tetragonal Rh-Ni-Zn compound Rh3NiZn4 [P4/mmm, tetragonal] was studied in r²SCAN, where its formation enthalpy equals -0.40 eV per atom.
Within r²SCAN+U, monoclinic zinc nickel oxide (Zn2Ni2O5) [C2/m, monoclinic] is found to have a formation enthalpy of -1.28 eV per atom.
LaZrAu2Ge2 [P-3m1] was studied in HSE06, where its formation enthalpy equals -0.75 eV per atom.
monoclinic NaAgCu2Zr2S6 [C2/m, monoclinic] (m/n superlattice, m = 2, n = 2) was studied in r²SCAN, where its formation enthalpy equals -1.20 eV per atom.
Within r²SCAN+U, monoclinic CrSn(SO4)2 [C2/m, monoclinic] is found to have a formation enthalpy of -1.59 eV per atom.
rhombohedral Na3In3GeI8 [R-3m, rhombohedral] was studied in r²SCAN+rVV10, where its formation enthalpy equals -0.81 eV per atom.
tetragonal Ga2PSb [I-42d, tetragonal] was studied in PET-OMat-S (machine-learned potential), where its formation enthalpy equals -0.25 eV per atom.
Within r²SCAN, BaCaSe2O6 [R-3] is found to have a formation enthalpy of -1.99 eV per atom.
cubic Ho-Ir compound HoIr [Pm-3m, cubic] was studied in vdW-DF-cx, where its formation enthalpy equals -0.87 eV per atom. When it is measured, the formation enthalpy is -161 kJ/mol (298 K, high temperature calorimetry).
Within r²SCAN, triclinic sodium cerium copper fluoride (Na2CeCuF8) [P-1, triclinic] is found to have a formation enthalpy of -3.12 eV per atom.
rhombohedral zirconium niobium oxide (ZrNb3O6) [R-3, rhombohedral] was studied in HSE06, where its formation enthalpy equals -2.78 eV per atom.
Within r²SCAN+rVV10, tetragonal indium telluride (InTe3) [P4/nmm, tetragonal] is found to have a formation enthalpy of -0.19 eV per atom.
Within HSEsol, trigonal magnesium platinum hafnium iodide (Mg6PtHf5I36) [P321, trigonal] is found to have a formation enthalpy of -1.02 eV per atom.
K2RbScI6 [R3] was studied in HSE06 (remark: doubtful: it includes the strain energy of another functional's geometry), where its formation enthalpy equals -1.61 eV per atom.
Within MACE-MPA-0 (machine-learned potential), orthorhombic Mg-Pt-Pd-Sn compound MgPtPdSn [Pmmm, orthorhombic] is found to have a formation enthalpy of -0.64 eV per atom.
Within r²SCAN, MgInSi [Pnma] is found to have a formation enthalpy of 0.10 eV per atom.
monoclinic Y-Sc-Zn compound Y6ScZn2 [C2/m, monoclinic] was studied in r²SCAN, where its formation enthalpy equals -0.12 eV per atom.
monoclinic Al2IBr [C2/m, monoclinic] was studied in r²SCAN+D3(BJ), where its formation enthalpy equals -0.57 eV per atom.
Within r²SCAN+rVV10, trigonal Sn4SbTe7 [P-3m1, trigonal] is found to have a formation enthalpy of -0.22 eV per atom.
CaSbO2At [Cmcm] was studied in r²SCAN, where its formation enthalpy equals -1.93 eV per atom.
tetragonal Ni-Au compound Ni8Au [I4/mmm, tetragonal] was studied in r²SCAN, where its formation enthalpy equals 0.06 eV per atom.
monoclinic Ca3Si8P14 [P2_1/c, monoclinic] was studied in HSE06, where its formation enthalpy equals -0.47 eV per atom.
Within r²SCAN+rVV10, rhombohedral potassium lanthanum telluride (KLaTe2) [R-3m, rhombohedral] is found to have a formation enthalpy of -1.75 eV per atom.
hexagonal gallium carbide (Ga5C) [P-6m2, hexagonal] was studied in r²SCAN, where its formation enthalpy equals 0.33 eV per atom.
Within r²SCAN, cubic strontium palladium germanide (Sr3Pd4Ge4) [I-43m, cubic] is found to have a formation enthalpy of -0.69 eV per atom.
orthorhombic tantalum titanium carbide (Ta2TiC3) [Immm, orthorhombic] was studied in PBEsol, where its formation enthalpy equals -0.82 eV per atom.
CaCl2-type CaBr2 [Pnnm] was studied in MACE-MPA-0 (a learned potential that was trained on PBE), at its own relaxed structure and not DFT's (remark: in space group P4_2/mnm), where its formation enthalpy equals -2.04 eV per atom. In experiments on it, the formation enthalpy is -682.8 kJ/mol.
Within r²SCAN, orthorhombic zinc monoantimonide is found to have a formation enthalpy of -0.07 eV per atom. Measurements on it find a formation enthalpy of -4.552 kcal/mol, or -0.0987 eV/atom (298 K).
Within optB86b-vdW, monoclinic rubidium potassium lithium arsenide (RbKLiAs) [P2_1/m, monoclinic] is found to have a formation enthalpy of -0.49 eV per atom.
Cr3B2 [P4/mbm] (no spin) was studied in r²SCAN, where its formation enthalpy equals -0.30 eV per atom.
orthorhombic lanthanum aluminum silicide (La2AlSi) [Amm2, orthorhombic] was studied in PET-OMat-S (machine-learned potential), where its formation enthalpy equals -0.58 eV per atom.
hexagonal Nb2BAs [P6_3/mmc, hexagonal] was studied in r²SCAN, where its formation enthalpy equals -0.80 eV per atom.